{"formula": "Pt2HfS6", "sg": "P-31m", "xc": "evGW0 from r²SCAN", "smallest direct gap from eigenvalue self-consistent GW0 [eV]": 2.29}
{"formula": "CoSc3O6", "sg": "R-3", "xc": "evGW0 from r²SCAN", "smallest direct gap from eigenvalue self-consistent GW0 [eV]": 3.84}
{"formula": "monoclinic AlInSe3", "sg": "Cm", "xc": "evGW0 from r²SCAN", "smallest direct gap from eigenvalue self-consistent GW0 [eV]": 2.39}